Computed values

Formula & Space group & Functional & Result \\
\hline
Na5LiSb2 & P4/nmm & r2SCAN+rVV10 & cell volume V 386.1 Å³; number of formula units Z 2 \\
hexagonal Sc2HfO & #194 & DFT-LDA & cell volume V (Z = 2) 127.6 Å³ \\
triclinic V5O9 & #1 & r2SCAN+U & cell volume V (28 atoms) 282.8 Å³ \\
orthorhombic SrSnO2 & #59 & GGA-PBEsol & cell volume V (8 atoms) 162.8 Å³ \\
Ba2CaPbS4 & P2/m & optPBE-vdW & cell volume V 233.7 Å³; number of formula units Z 1; volume per atom 29.21 Å³ \\
monoclinic Zr2OsSi2 & #12 & MACE-MPA-0 (machine-learned potential) & cell volume V (20 atoms) 342.7 Å³; volume per atom 17.13 Å³ \\
tetragonal LuScSi & #139 & r2SCAN meta-GGA & cell volume V 260.0 Å³; number of formula units Z 4 \\
Mg2ZnMoO6 & R3 & r2SCAN meta-GGA & cell volume V (hexagonal axes) 327.0 Å³; number of atoms in the cell 30; volume per atom 10.90 Å³ \\
orthorhombic Cu2GeSSe2 & #44 & HSE06 hybrid DFT & cell volume V (Z = 2) 248.2 Å³ \\
cotunnite-type barium chloride & - & r2SCAN meta-GGA & cell volume V 355.6 Å³; number of atoms in the cell 12 \\
ZrS & P63mc & GFN1-xTB (tight binding) & cell volume V (4 atoms) 96.21 Å³ \\
cubic Zn2Ge & #225 & r2SCAN meta-GGA & cell volume V (Z = 4) 211.9 Å³ \\